DFT results

formula & space group & method & magnetic moment [μB per formula unit] \\
\hline
CsICl2 & R-3m & r²SCAN+rVV10 & 0.00 \\